Simulation summary

compound  symmetry  system  theory  remark  surface energy per unit area [J/m^2]
BiMg2O2(PO4)  Cmcm, orthorhombic  (221) facet  r²SCAN  -  0.87
PbZrO3  Amm2  (010) surface  r²SCAN  -  1.17
Sc5Fe  C2/m, monoclinic  (100) facet, 20.4 Å thick film  PET-OMat-S (machine-learned potential)  -  0.78
InTeS  P21/c  (110) surface, ending in Te over 2 S  r2SCAN+rVV10  -  0.31
Cu7Ag  Pmmm, orthorhombic  (011) facet, half a layer of Cu termination above Cu, Cu, Cu and Ag  r²SCAN  -  1.65
La2Zr2O5Te2  I4/mmm, tetragonal  (101) facet, 12.2 Å thick film  HISS  doubtful: it includes the strain energy of another functional's geometry  0.79
perovskite-type LuRh3B  -  (221) facet  r2SCAN+rVV10  -  2.76
Li7Sn2  Cmmm, orthorhombic  (010) facet, Sn termination above Li  r²SCAN  -  0.70
InSb-IV  Cmcm  (100) surface  RPBE  -  0.18
HfGeO4  P4/nbm, tetragonal  (100) facet, 7.6 Å thick film  r2SCAN+D3(BJ)-ATM  -  1.25
La4O4TeS2  Amm2, orthorhombic  (001) facet  r²SCAN  may be polar  0.81
Co2Pt3Ni  P-3m1, trigonal  (0001) facet, 6.4 Å thick film  PBEsol+SOC  doubtful: it includes the strain energy of another functional's geometry  1.50
PrZn3P3  P6_3/mmc, hexagonal  (10-11) facet  r²SCAN  may be polar  0.83
Zr6Rh2N  C2/m, monoclinic  (100) facet, Rh termination above 2 Zr  r²SCAN  -  2.04
Ba5TeSe4  Immm  (105) surface, ending in Ba5TeSe4 over Ba5TeSe4  r2SCAN+rVV10  -  0.42
Fe2TlS2  I4/mmm, tetragonal  (100) facet, 3.6 Å thick film  BEEF-vdW  doubtful: it includes the strain energy of another functional's geometry  0.79
InAl3P4  Pmc2_1, orthorhombic  (230) facet  r²SCAN  -  0.90
BiSb2Te4  R-3m  (01-12) surface, ending in Te over Te and Sb  r2SCAN+rVV10  -  0.36
BaAuAs  P6_3/mmc, hexagonal  (0001) facet, half a layer of Ba termination above AuAs  r2SCAN+rVV10  -  1.03
LaAgAl2  Cmcm, orthorhombic  (100) facet  r²SCAN  -  1.18
w-AlN  -  (11-20) facet  r2SCAN+rVV10  -  2.71
AgCu2AsTe4  I-4, tetragonal  (114) facet  r2SCAN+rVV10  -  0.40
ZnRh2O4 spinel  -  (100) facet  r2SCAN+rVV10  may be polar  2.17
NbRh4In3  I4/mmm, tetragonal  (114) facet  r²SCAN  -  1.40